Simulation summary

1. LiScVF<sub>6</sub> (space group P4<sub>2</sub>nm): r2SCAN+U shifted to the HSE06 gap static refractive index n(0) 1.52, high-frequency dielectric constant 2.31, RI at 589 nm 1.54, long-wavelength birefringence 0.033, birefringence at 589 nm 0.036, Abbe number (ν<sub>d</sub>) 38
2. La2GaAlO6 (space group C2/m): r2SCAN shifted to the HSE06 gap static refractive index n(0) 2.04, high-frequency dielectric constant 4.17, RI at 589 nm 2.08, long-wavelength birefringence 0.031, birefringence at 589 nm 0.032, Abbe number (ν<sub>d</sub>) 45